Simulation summary

wurtzite BeTe by DFT (PBEsol) → lowest optical phonon frequency at Γ (imaginary shown as negative) 65.33 cm-1, directionally averaged lattice thermal conductivity κL at 300 K 68.10 W/m-K, lattice contribution to the thermal conductivity normal to the c axis at 300 K 69.76 W/m-K, phonon thermal conductivity along the c-axis at 300 K 64.79 W/m-K, isotopically pure lattice thermal conductivity κ_pure at 300 K, averaged over x, y and z 132.1 W/m-K
N2ScY (P4/nmm, #129) by SevenNet-0 (machine-learned potential) → lowest optical phonon frequency at Γ (imaginary shown as negative) 131.4 cm-1
rock-salt LaS, -0.8% biaxial strain in the (001) plane by DFT (PBE) → lowest optical phonon frequency at Γ (imaginary shown as negative) 248.0 cm-1
cubic CeO2, +2% biaxial strain in the (001) plane by r2SCAN meta-GGA → lowest optical phonon frequency at Γ (imaginary shown as negative) 246.0 cm-1
cubic Li3Sb, +1% uniaxial strain along [111] by DFT (PBEsol) → lowest optical phonon frequency at Γ (imaginary shown as negative) 168.7 cm-1
K2NiF4-type F4K2Zn by DFT (PBEsol) → lowest optical phonon frequency at Γ (imaginary shown as negative) 100.4 cm-1
HfNRu (P3m1, #156) by MACE-MPA-0 (machine-learned potential) → lowest optical phonon frequency at Γ (imaginary shown as negative) 62.84 cm-1
hexagonal CdS, at 4 GPa by DFT (PBEsol) → lowest optical phonon frequency at Γ (imaginary shown as negative) 28.90 cm-1, directionally averaged lattice thermal conductivity κL at 300 K 7.202 W/m-K, lattice contribution to the thermal conductivity normal to the c axis at 300 K 6.861 W/m-K, phonon thermal conductivity along the c-axis at 300 K 7.885 W/m-K, isotopically pure lattice thermal conductivity κ_pure at 300 K, averaged over x, y and z 7.427 W/m-K [experimental value: CdS (greenockite, P63mc) at ambient pressure: thermal conductivity = 14 W/(m K) (in the basal plane); CdS (wurtzite, P63mc) at ambient pressure: thermal conductivity = 0.16 W/(cm K) (298 K), thermal conductivity = 0.2 W/(cm K) (along c)]
CNNbV (Pmm2, #25) by MACE-MPA-0 (machine-learned potential) → lowest optical phonon frequency at Γ (imaginary shown as negative) 134.5 cm-1
CNV2 (P-6m2, #187) by optB88-vdW → lowest optical phonon frequency at Γ (imaginary shown as negative) 290.6 cm-1
C2HfZr (P4/mmm, #123) by DFT (PBEsol) → lowest optical phonon frequency at Γ (imaginary shown as negative) 185.7 cm-1, phonon contribution to the basal-plane electrical resistivity at 300 K 15.79 μΩ·cm, phonon contribution to the c-axis resistivity at 300 K 15.63 μΩ·cm, EPC constant λ 0.175, electronic MFP λe (T = 300 K) 22.45 nm
θ-NTa, +1.5% uniaxial strain along [1-100] by DFT (PBEsol) → lowest optical phonon frequency at Γ (imaginary shown as negative) 516.5 cm-1
Cu3Pt (Pm-3m, #221), +2.4% uniaxial strain along [001] by r2SCAN meta-GGA → lowest optical phonon frequency at Γ (imaginary shown as negative) 132.7 cm-1
AlGeLiO4 (I-4, #82) by PET-MAD-S 1.6 (machine-learned potential) → lowest optical phonon frequency at Γ (imaginary shown as negative) 227.1 cm-1, directionally averaged lattice thermal conductivity κL at 300 K 12.01 W/m-K, lattice contribution to the thermal conductivity normal to the c axis at 300 K 9.726 W/m-K, phonon thermal conductivity along the c-axis at 300 K 16.58 W/m-K, isotopically pure lattice thermal conductivity κ_pure at 300 K, averaged over x, y and z 12.28 W/m-K
2H-SiC (P63mc) by EDIP (force field) → lowest optical phonon frequency at Γ (imaginary shown as negative) 304.3 cm-1
hexagonal B2V, +1.5% uniaxial strain along [11-20] by PET-OMAD-S (machine-learned potential) → lowest optical phonon frequency at Γ (imaginary shown as negative) 455.9 cm-1